Computed values

r2SCAN+rVV10 gives a-Ge44Sb17Se39 (remark: a learned potential made the glass) a mean Born charge of Ge of 1.50 e, a mean Born charge of Sb of 1.10 e and a mean Born charge of Se of -2.10 e. r2SCAN+rVV10 predicts that amorphous Ge34As15Se51 (remark: a learned potential made the glass) has a mean Born charge of As of 0.39 e, a mean Born charge of Ge of 2.13 e and a mean Born charge of Se of -1.52 e.